DFT results

r²SCAN+rVV10 run on TmAu (110)/ZnSe (110) finished: shortest interatomic distance across the interface = 2.52 Å, interface dipole (ID) = -0.81 eV
r²SCAN run on Sr-åkermanite (Sr2MgSi2O7) (P-421m) finished: energy separation between the two highest valence bands = 0.00 eV